Calculated properties

Calculations on CrRh2Ir (P4/mmm) with r2SCAN yield a mean interband ε2 from 800 to 2500 nm of 77.
With r2SCAN, we obtain for Mg2NiSn2 (C2/m) a mean interband ε2 from 800 to 2500 nm of 28.
Calculations on Y2NiSn4 (Amm2) with r2SCAN yield a mean interband ε2 from 800 to 2500 nm of 28.
With r2SCAN, we obtain for BaPtSn2 (Cmcm) a mean interband ε2 from 800 to 2500 nm of 20.
With r2SCAN, we obtain for K3Hg11 (Immm) a mean interband ε2 from 800 to 2500 nm of 17.
Calculations on Y4GeTe3 (I4/mmm) with r2SCAN+rVV10 yield a mean interband ε2 from 800 to 2500 nm of 7.3.
Calculations on Ta2RhGa3 (P6_3/mmc) with r2SCAN yield a mean interband ε2 from 800 to 2500 nm of 34.
Calculations on SrNiZn2Ga (P4/mmm) with r2SCAN yield a mean interband ε2 from 800 to 2500 nm of 11.
With r2SCAN, we obtain for YTaRh2 (P4/mmm) a mean interband ε2 from 800 to 2500 nm of 29.
With r2SCAN, we obtain for HfZrRh (Cmcm) a mean interband ε2 from 800 to 2500 nm of 38.
With r2SCAN, we obtain for Sc7Ir2S2 (Imm2) a mean interband ε2 from 800 to 2500 nm of 34.
With r2SCAN, we obtain for Sc2Pd9Ag (P4/mmm) a mean interband ε2 from 800 to 2500 nm of 30.